DFT results

SOGGA run on MoRh (Pmma, no. 51) finished: volume = 14.1 Å^3/atom
r2SCAN run on ErPS4 (I41/acd, no. 142) (remark: 4f levels left out) finished: energy above the hull (EAH) = 11 meV/atom, density = 4.02 g/cm^3
r2SCAN run on Laves phase U2Fe3Ge (P63/mmc, no. 194) finished: G = 27 GPa, Young modulus = 75 GPa
rev-vdW-DF2 run on ordered FeS0.5Te0.125Se0.375 (I4mm, no. 107) finished: mean density of states in a window of roughly ±0.4 eV centred on EF = 0.777 states/eV per atom
r2SCAN run on ordered Cs1.5Rb1.5AuBr2 (C2/m, no. 12) finished: average high-frequency dielectric constant = 2.787, polarization-averaged long-wavelength refractive index = 1.669
r²SCAN+rVV10 run on Sn4PSe3 (I4/mmm) finished: volume = 25.3 Å^3/atom
HSE06 run on Mg2VN3 (Cmc21, no. 36), oxygen at the nitrogen position, site 8b at 0.15 0.18 0.58 (remark: further charges may be stable) finished: (+/0) defect level above the top of the valence band = 1.97 eV, (+/0) defect level below the bottom of the conduction band = 1.09 eV
r²SCAN+U run on Ca2CoFeO6 (P-1) finished: electron occupation of the 3d subshell per cobalt atom = 6.8, occupied Co 3d band centre relative to EF = -5.28 eV, electron occupation of the 3d subshell per iron atom = 5.6, occupied Fe 3d band centre relative to EF = -6.03 eV, electron occupation of the 2p subshell per oxygen atom = 5.1, occupied O 2p band centre relative to EF = -2.84 eV